* tetragonal Nb5Ni4P4 in I4/m: r2SCAN meta-GGA average Bader volume per Nb atom 13.8 Å³, average Bader volume per Ni atom 10.8 Å³, average Bader volume per P atom 15.2 Å³
* triclinic C9H14Br4 in P-1: r²SCAN+rVV10 calculated band gap 3.74 eV
* Cr2SiMoC4 in P3m1, on the lattice of Ti2SiMoC4: r2SCAN meta-GGA mean NN distance 1.985 Å, average Cr-site bond length (4 nearest neighbors) 2.007 Å
* trigonal AtBrLi2 in P3m1: r²SCAN+rVV10 shortest Li–Br bond length 2.49 Å, shortest Li–At bond length 2.78 Å
* face-centered cubic Au(111) grown on pyrochlore-type La2Zr2O7(110): r²SCAN+rVV10 (remark: this method failed a lab check: work of separation) work of separation per unit area 0.62 J/m^2
* Hf3CoPt2SnSb2 in Imm2: r2SCAN meta-GGA density 12.16 g/cm^3, energy above the convex hull of competing phases 82 meV/atom, crystal binding energy relative to isolated atoms 5.66 eV atom⁻¹, D(EF) 0.39 per eV per atom
* rock-salt uranium arsenide: MS-PBEl net spin moment 1.26 μ_B/atom
* Na4(O2)F5 in C2/m: r2SCAN meta-GGA energy separation to the next valence band of the same spin 0.52 eV, ΔE to VB top of opposite spin 0.54 eV
* Ag2PO3F in C2/c, F vacancy, in the growth that favours it most: r²SCAN with HSE06 band edges formation energy (EF = Eg/2) 1.96 eV
* tetragonal BiMgRb in P4/nmm, (1 0 0) surface plane, 7.4 Å thick layer: HISS calculated band gap 0.93 eV
* LaMgAg2Al in I-4m2: r2SCAN meta-GGA Fermi-level DOS projected onto La 5d orbitals (per eV per La atom) 1.55, Fermi-level DOS projected onto La 4f orbitals (per eV per La atom) 0.15, Fermi-level DOS projected onto Ag 4d orbitals (per eV per Ag atom) 0.081, Fermi-level DOS projected onto Al 3p orbitals (per eV per Al atom) 1.26
* monoclinic Cu3F4K2O12P4 in P21/c: r2SCAN meta-GGA per-axis rms displacement of K atoms from equilibrium at 298 K 0.140 Å, per-axis rms displacement of Cu atoms from equilibrium at 298 K 0.116 Å, per-axis rms displacement of P atoms from equilibrium at 298 K 0.098 Å, per-axis rms displacement of O atoms from equilibrium at 298 K 0.124 Å, per-axis rms displacement of F atoms from equilibrium at 298 K 0.135 Å